Simulation summary

Q: What does PBE+U give for NiO8Pb2V2 (P2_1/m)?
A: The net moment per formula unit is 0.00 μB.

Task: estimate the DFT-r2SCAN result for MnCo2Ir7 (Pm).
Answer: total spin moment 1.25 μB/formula unit